Computed values

Sr23BeHf4O32 (Cm) | a learned potential, harmonic, on a structure that the potential relaxed and DFT didn't | ratio of the lowest phonon gap's upper edge to its lower (1 if there is no gap) by a learned potential 1.03 | zero-point energy by a learned potential 51.2 meV per atom | vibrational entropy at 298 K by a learned potential 1458 J/(mol K)
TiSi2N4 (P-3m1) | PET-MAD, harmonic, on a structure that the potential relaxed and DFT didn't | ratio of the lowest phonon gap's upper edge to its lower (1 if there is no gap) by a learned potential 1.05 | zero-point energy by a learned potential 101.3 meV per atom | vibrational entropy at 298 K by a learned potential 70.0 J/(mol K)